DFT results

Task: estimate the PET-MAD-S 1.6 (machine-learned potential) result for Cu2ZnSnSe2Te2 (space group No. 5) (uniaxial strain ε = +1.5% along [001]).
Answer: volume per atom 25.9 Å3/atom

Q: What does r²SCAN give for Ru2NbSn (space group I4/mmm)?
A: The density of states at the Fermi level is 0.42 per eV per atom.

Q: What does HSE06 give for the (1 1 -1) fergusonite LaNbO4 surface (space group No. 15) (outermost layer O, subsurface La, from the bulk band edges)?
A: The surface electron affinity is 0.85 eV.

Q: What does r2SCAN on a learned potential's paths give for Rh vacancy hopping in Ni-Rh compound NiRh4 (space group No. 87) (path: the easiest)?
A: The diffusion energy barrier is 1.47 eV.

Task: estimate the r²SCAN result for the La-Ir-Al compound LaIr2Al3 (space group No. 63).
Answer: real part of the dielectric function at 633 nm -5.7 and imaginary dielectric function ε_2(633 nm) 15

Q: What does r²SCAN give for Ti3Ni3N (titanium nickel nitride) (space group No. 227)?
A: The C11 is 390 GPa, the C12 is 129 GPa and the C44 is 98.8 GPa.

Q: What does DD-r2SCANH+SOC give for LaTiBiO6 (lanthanum titanium bismuth oxide) (space group No. 149) (keeping the LaZrBiO6 lattice)?
A: The theoretical minimum direct energy gap is 3.786 eV.

Task: estimate the PET-MAD-S 1.6 (machine-learned potential) result for Rh3Zn2Sb (space group P-3m1).
Answer: VRH shear modulus G 53.75 GPa, E_VRH 145.6 GPa, c11 256.4 GPa, c12 130.3 GPa, c13 119.6 GPa and c33 246.7 GPa

Task: estimate the r²SCAN result for the Au-Zn-In compound AuZn11In (space group No. 12).
Answer: volume-normalized absorption cross section of a small nanosphere in water (400–700 nm) 5.5 μm²/μm³ and volume-normalized absorption cross section of a small nanosphere in water (700–1350 nm) 1.5 μm²/μm³

Q: What does r2SCAN+rVV10 give for PtBrCl3 (space group No. 9)?
A: The 5d-projected electron count per Pt site in the occupied bands is 8.1, the normalized first moment of the occupied Pt 5d projected density of states about the VBM is -4.13 eV, the 4p-projected electron count per Br site in the occupied bands is 5.2, the normalized first moment of the occupied Br 4p projected density of states about the VBM is -1.41 eV, the 3p-projected electron count per Cl site in the occupied bands is 5.2 and the normalized first moment of the occupied Cl 3p projected density of states about the VBM is -3.11 eV.

Q: What does HSE06+SOC give for n-type carriers in ordered AgBSe1.5S0.5 (space group No. 5)?
A: The S (300 K, doping 1e+18 cm⁻³) is -346 μV/K, the S (300 K, doping 1e+19 cm⁻³) is -164 μV/K and the S (300 K, doping 1e+20 cm⁻³) is -49 μV/K.

Q: What does Slack's formula on r2SCAN+U's elastic constants give for LiNiVO4 (lithium nickel vanadium oxide) (space group No. 74)?
A: The Slack-model lattice thermal conductivity κ_L at 300 K is 8.87 W m-1 K-1.

Q: What does r²SCAN give for WZnAl2 (space group I-4m2) (+2% biaxial strain in the (001) plane, other dimensions held)?
A: The minimum optical phonon frequency ω_min at the Γ point (imaginary modes negative) is 132.8 1/cm.

Q: What does r2SCAN+rVV10 with HSE06 band edges give for an interstitial H atom in Cu2CdGeTeSe3 (space group No. 8) (in the growth limit that most favours this defect)?
A: The formation energy in the +1 charge state with the Fermi level at the valence band maximum is 1.23 eV and the formation energy in the -1 charge state with the Fermi level at the valence band maximum is 2.39 eV.

Task: estimate the r²SCAN result for a neutral In vacancy in ordered In0.5Al0.5N (space group No. 26) (In-rich growth conditions).
Answer: ΔE_f without atomic relaxation 6.60 eV and total moment difference (final − initial) 3 μ_B

Q: What does r2SCAN+rVV10 give for amorphous Sb52S48 (remark: a learned potential made the glass)?
A: The density is 4.581 g cm⁻³, the Young's modulus (Y) is 22.674 GPa, the average atomic coordination is 2.593, the average bond length d_avg is 2.598 Å and the ΔE_form is -0.126 eV atom⁻¹.

Task: estimate the LDA result for CaRhGe3 (space group I4mm).
Answer: electronic density of states near the Fermi level (within about 0.4 eV) 0.375 states/eV per atom

Q: What does r²SCAN give for Fe4Ni15Pt (space group P4/mmm)?
A: The magnetisation μ_0M is 1.25 T and the degree of spin polarisation at the Fermi energy is -57 %.

Task: estimate the r²SCAN result for YV2Ge2 (yttrium vanadium germanide) (space group No. 139).
Answer: ρλ figure of merit along the worst transport axis 75.8 ×10⁻¹⁶ Ω m²

Q: What does r²SCAN give for the (10-10) facet of Ho-Mg-Cd compound HoMgCd (space group No. 189)?
A: The surface energy γ is 1.07 J/m^2.

Q: What does r²SCAN give for BaMgMoO5 (barium magnesium molybdenum oxide) (space group No. 19)?
A: The E_form is -2.73 eV atom⁻¹.

Q: What does r²SCAN give for Ce5YN6 (cerium yttrium nitride) (space group No. 12)?
A: The plasma energy ħω_p is 2.88 eV, the r.m.s. Fermi speed is 2.37 ×10⁵ m/s, the ρ_0 × λ is 20.3 ×10⁻¹⁶ Ω m², the lowest free-carrier plasma energy is 2.85 eV, the max. plasma freq. is 2.90 eV and the ρλ along the most favorable axis is 19.9 ×10⁻¹⁶ Ω m².

Q: What does r²SCAN give for the Ba-Pd-Sn compound Ba2Pd2Sn (space group No. 15)?
A: The ρλ figure of merit along the worst transport axis is 43.8 ×10⁻¹⁶ Ω m².

Q: What does r²SCAN give for Pd6Au2BP (space group No. 148)?
A: The average Bader charge of Pd is 0.00 e, the average Bader charge of Au is -0.15 e, the average Bader charge of B is 0.27 e and the average Bader charge of P is 0.05 e.